intermetallic NiPt3 in P4/mmm, No. 123; r2SCAN; pressure shift rate of the highest-frequency vibrational mode: 2.4 cm-1/GPa; Grüneisen parameter of the highest-frequency mode: 2.45; minimum mode Grüneisen parameter γ_min (ω ≥ 50 cm-1): 2.45; B: 252 GPa